Computed values

Compound, Symmetry, Method, Mixing enthalpy with respect to F-43m NbCo4Ag and F-43m NbNi4Ag [meV/atom], G_VRH [GPa], VRH Young's modulus [GPa], Highest Γ-point phonon frequency of the simulation cell [cm⁻¹], Poisson's ratio (Hill), Longitudinal sound velocity vl (polycrystalline) [km/s]
Ag1 Co2 Nb1 Ni2, No. 44, GGA-PBEsol, 12.78, 107.0, 276.5, 400.8, 0.292, 6.071